Q: What does r2SCAN+rVV10 with HSE06 band edges give for Zn (0001) (P63/mmc)/Sr3P2O8 (0001) (R-3m) (remark: this method failed a lab check: a barrier's change between two metals on one substrate)?
A: The electron barrier height is 4.19 eV and the hole barrier height is 3.34 eV.

Task: estimate the r2SCAN with HSE06 band edges result for a RhPb2/4H-SiC (0001) Schottky contact (remark: this method failed its lab check).
Answer: electron barrier height 1.27 eV and hole barrier height 1.86 eV

Task: estimate the r2SCAN+rVV10 with HSE06 band edges result for Pmmn Cu3Ge(100) on P21/c LaVO4(011) (remark: this method failed a lab check: a barrier's change between two metals on one substrate).
Answer: electron barrier height 1.00 eV and hole barrier height 4.12 eV

Q: What does r2SCAN with hybrid band edges give for 4H-SiC with a Sc0.7Nb0.3O1.8 overlayer (remark: a learned potential made the glass; this method failed a lab check: barrier for electrons)?
A: The conduction band offset (Sc0.7Nb0.3O1.8 relative to 4H-SiC) is -0.00100 eV.

Q: What does r2SCAN+rVV10 with HSE06 band edges give for R32 Ni3Se2(10-11) on F-43m VFeSb(110) (remark: this method failed a lab check: a barrier's change between two metals on one substrate)?
A: The electron barrier height is 0.66 eV and the hole barrier height is 0.78 eV.

Q: What does r2SCAN+rVV10 with HSE06 band edges give for Cr (110) bonded to Al2O3 (100) (β-gallia type)?
A: The electron barrier height is 2.36 eV.

Q: What does r2SCAN+rVV10 with HSE06 band edges give for Pd2Si (10-10) (P-62m)/BaAu2O4 (100) (I41/a) (remark: this method failed a lab check: a barrier's change between two metals on one substrate)?
A: The electron barrier height is 0.803 eV and the hole barrier height is 2.20 eV.

Q: What does r2SCAN+rVV10 with HSE06 band edges give for SmRh (100) (Pm-3m)/GeO2 (10-11) (P3121), fit 2 (remark: this method failed a lab check: a barrier's change between two metals on one substrate; 4f levels left out)?
A: The electron barrier height is 0.343 eV and the hole barrier height is 5.09 eV.